Calculated properties

- NaCuTiF7 (space group Imma), element: Na: r2SCAN meta-GGA average sodium binding energy Eb 5.78 eV/atom, average voltage for full Na extraction 5.78 V, (V_filled − V_empty)/V_empty for Na insertion 18.3 %, ΔE vs. competing phases (all Na extracted) 48 meV/atom, gravimetric energy density as a cathode for Na-ion batteries 579 Wh/kg